DFT results

DFT-PBE gives tetragonal YIrPtSi$_{2}$ in P4/nmm, #129 a M$_{tot}$ per f.u. of 0.00 μB. DFT-r2SCAN gives rhombohedral Ba$_{3}$W$_{2}$O$_{9}$ in R$\bar{3}$c, #167 a net moment of 0.00 μB/formula unit. DFT-HSE06 gives Ba2Sn in Fm-3m a magnetic moment of 0.00 μB per formula unit. DFT-r2SCAN gives hexagonal dimolybdenum nitride (Mo$_{2}$N) in P6$_{3}$/mmc, #194 a magnetic moment of 0.00 μB/formula unit. DFT-r2SCAN gives trigonal MnTiN$_{2}$ in P3m1, #156 a total magnetic moment per formula unit of 0.00 μB. DFT-r2SCAN predicts that orthorhombic Zn$_{2}$SnSiN$_{4}$ in Pmn2$_{1}$, #31 has a total magnetic moment per formula unit of 0.00 μB. DFT-r2SCAN predicts that matlockite-type bismuth oxychloride has a total moment μ$_{tot}$ of 0.00 μB per formula unit. DFT-r2SCAN predicts that rhombohedral TlYSe$_{2}$ in R$\bar{3}$m, #166 has a total magnetic moment of 0.00 μB/formula unit. r2SCAN+rVV10 predicts that trigonal Ag$_{2}$ZrCl$_{6}$ in P$\bar{3}$1c, #163 has a magnetic moment of 0.00 μB/formula unit. r2SCAN+rVV10 gives cubic KSrNbTcO$_{6}$ in F$\bar{4}$3m, #216 a total magnetic moment of 0.00 μB/formula unit. DFT-PBEsol predicts that CaNi4Al in Cmmm has a net magnetic moment of 0.00 μB/formula unit. PBE+U predicts that hexagonal Gd$_{2}$LaNi$_{13}$C$_{2}$ in P6/mmm, #191 (remark: another spin order may be lower) has a total magnetic moment of 11.90 μB per formula unit.